Nb$_{2}$VAlN$_{2}$ [#44] by PBEsol+DMFT -> γ$_{el}$ 12.828 mJ/(mol K²)
Sc$_{2}$SiS [#166] by PBEsol -> softest optical mode frequency at q = 0 (negative if unstable) 194.0 cm-1, isotropically averaged linear thermal expansion coefficient (TEC) at room temperature 10.32 ×10⁻⁶ K⁻¹, overall Grueneisen parameter (T = 300 K) 1.374, heat capacity C$_{p}$ at room temperature 90.84 J/(mol K), entropy at 298.15 K 99.24 J/(mol K)
Gd$_{2}$SnGeO$_{7}$ [#74] by a learned potential, harmonic, on a structure that the potential relaxed and DFT didn't -> upper edge divided by lower edge of the lowest-frequency gap in the phonon spectrum computed with a machine-learning force field (1 without a gap) 1, zero-point energy from a machine-learned potential 67.3 meV per atom, harmonic lattice entropy at 298 K from ML force field phonons 212 J/(mol K)
PtTi4S8 [C2/m] by r2SCAN -> energy above the convex hull 37 meV per atom, E$_{coh}$ 5.07 eV per atom, total DOS at the Fermi energy 0.24 per eV per atom, Sommerfeld parameter γ from the bare DOS at E$_{F}$ 7.3 mJ/(mol K²), mass per unit volume 4.52 g/cm3, ΔE$_{f}$ with SOC -1.367 eV per atom
Mn3CoSi [P213] by r2SCAN -> energy above the convex hull 42 meV per atom, E$_{coh}$ 4.10 eV per atom, total DOS at the Fermi energy 0.50 per eV per atom, Sommerfeld parameter γ from the bare DOS at E$_{F}$ 5.90 mJ/(mol K²), mass per unit volume 6.76 g/cm3
Ti$_{2}$ZnSb$_{3}$ [#115] by PBEsol+DMFT -> γ$_{el}$ 10.890 mJ/(mol K²)
NiPdAu$_{2}$Sn$_{8}$ [#139] by PBEsol+DMFT -> γ$_{el}$ 12.49 mJ/(mol K²)
Y5Sc4Al4 [C2/m] by r2SCAN -> energy above the convex hull 36 meV per atom, E$_{coh}$ 4.22 eV per atom, total DOS at the Fermi energy 0.78 per eV per atom, Sommerfeld parameter γ from the bare DOS at E$_{F}$ 23.9 mJ/(mol K²), mass per unit volume 3.68 g/cm3
NiHf$_{2}$S$_{4}$ [#8] by r2SCAN -> phonon contribution to the entropy (T = 50 K) 18.2 J/(mol K), phonon contribution to the entropy (T = 100 K) 60.2 J/(mol K), phonon contribution to the entropy (T = 200 K) 140.0 J/(mol K), phonon contribution to the entropy (T = 298 K) 199.5 J/(mol K), phonon contribution to the entropy (T = 600 K) 315.0 J/(mol K), phonon contribution to the entropy (T = 1000 K) 402.5 J/(mol K)
Y2Se2S [Cmcm] by r2SCAN -> heat capacity at 50 K and constant volume 40.5 J/(mol K), heat capacity at 100 K and constant volume 83.0 J/(mol K), heat capacity at 200 K and constant volume 110.5 J/(mol K), heat capacity at 298 K and constant volume 118.0 J/(mol K), heat capacity at 600 K and constant volume 123.0 J/(mol K), heat capacity at 1000 K and constant volume 124.0 J/(mol K)
PdV$_{2}$O$_{6}$ [#15] by r2SCAN -> heat capacity at 50 K and constant volume 31.5 J/(mol K), heat capacity at 100 K and constant volume 74.7 J/(mol K), heat capacity at 200 K and constant volume 131.4 J/(mol K), heat capacity at 298 K and constant volume 162.9 J/(mol K), heat capacity at 600 K and constant volume 202.5 J/(mol K), heat capacity at 1000 K and constant volume 216.0 J/(mol K)
Cr$_{2}$Fe$_{21}$B$_{6}$ [#225] by r2SCAN -> energy above the convex hull 39 meV per atom, E$_{coh}$ 5.02 eV per atom, total DOS at the Fermi energy 0.55 per eV per atom, Sommerfeld parameter γ from the bare DOS at E$_{F}$ 37.4 mJ/(mol K²), mass per unit volume 7.34 g/cm3
Hf$_{2}$Fe$_{3}$Ir [#194] by r2SCAN -> energy above the convex hull 38 meV per atom, E$_{coh}$ 6.08 eV per atom, total DOS at the Fermi energy 0.53 per eV per atom, Sommerfeld parameter γ from the bare DOS at E$_{F}$ 7.50 mJ/(mol K²), mass per unit volume 13.36 g/cm3, ΔE$_{f}$ with SOC -0.453 eV per atom
La3YO6 [R-3] by first-order quasi-harmonic phonons in HSE06 (with r2SCAN's k-mesh correction) -> B$_{Reuss}$ at room temperature from HSE06 121.4 GPa, mean linear thermal expansion coefficient from 300 to 1000 K calculated with HSE06 8.5 ×10⁻⁶ K⁻¹, HSE06 direction-averaged linear CTE at room temperature 7.6 ×10⁻⁶ K⁻¹, mode-averaged Gruneisen parameter ⟨γ⟩ from HSE06 at room temperature 1.39, constant-pressure heat capacity C$_{p}$ at room temperature (HSE06) 215 J/(mol K), (∂P/∂T)_V at room temperature (HSE06) 2.82 MPa/K
TiW [#227] by PBEsol+DMFT -> γ$_{el}$ 8.662 mJ/(mol K²)
YCo$_{2}$Ga$_{3}$ [#63] by r2SCAN+DMFT at 600 K with a fixed double counting -> magnetic-ion contribution to the states at the poorer edge of the DMFT gap (0 if there is no gap or a wide band sets it) 0.00 %, electronic heat capacity coefficient by DMFT 10.44 mJ/(mol K²)
Hf$_{2}$FeSi [#59] by PBEsol+DMFT -> γ$_{el}$ 9.940 mJ/(mol K²)
tetragonal Ta₂VMoGa₂ [P4̄m2, tetragonal] by PBEsol+DMFT -> γ$_{el}$ 5.736 mJ/(mol K²)
Ca2VO3(AsO4) [Cm] by r2SCAN -> phonon contribution to the entropy (T = 50 K) 16 J/(mol K), phonon contribution to the entropy (T = 100 K) 59 J/(mol K), phonon contribution to the entropy (T = 200 K) 148 J/(mol K), phonon contribution to the entropy (T = 298 K) 222 J/(mol K), phonon contribution to the entropy (T = 600 K) 383 J/(mol K), phonon contribution to the entropy (T = 1000 K) 514 J/(mol K)
MgPtZn [#74] by r2SCAN -> energy above the convex hull 0.0 meV per atom, E$_{coh}$ 3.64 eV per atom, total DOS at the Fermi energy 0.29 per eV per atom, Sommerfeld parameter γ from the bare DOS at E$_{F}$ 2.07 mJ/(mol K²), mass per unit volume 9.81 g/cm3, ΔE$_{f}$ with SOC -0.664 eV per atom
Ca$_{2}$Pt$_{6}$GeAs [#59] by r2SCAN -> energy above the convex hull 60 meV per atom, E$_{coh}$ 5.27 eV per atom, total DOS at the Fermi energy 0.46 per eV per atom, Sommerfeld parameter γ from the bare DOS at E$_{F}$ 10.8 mJ/(mol K²), mass per unit volume 11.82 g/cm3, ΔE$_{f}$ with SOC -0.727 eV per atom
PbW2O8 [P2/c] by a learned potential, harmonic, on a structure that the potential relaxed and DFT didn't -> upper edge divided by lower edge of the lowest-frequency gap in the phonon spectrum computed with a machine-learning force field (1 without a gap) 1.02, zero-point energy from a machine-learned potential 73.4 meV per atom, harmonic lattice entropy at 298 K from ML force field phonons 216 J/(mol K)
SrInAlTe$_{4}$ [#125] by r2SCAN, harmonic -> edge wavenumber ratio ν$_{high}$/ν$_{low}$ for the first gap in the r2SCAN lattice vibration spectrum (1 in the absence of a gap) 1.09, E$_{ZPE}$ (r2SCAN) 22.7 meV per atom, vibrational entropy S$_{vib}$ at 298 K (r2SCAN) 307.3 J/(mol K)
melt-quenched amorphous Si$_{18.2}$P$_{9.7}$Ba$_{5.7}$O$_{66.4}$ by r2SCAN+rVV10 (remark: a learned potential made the glass) -> vibrational entropy at 300 K 2.01 k_B per atom, zero-point vibrational energy (ZPVE) 98.2 meV per atom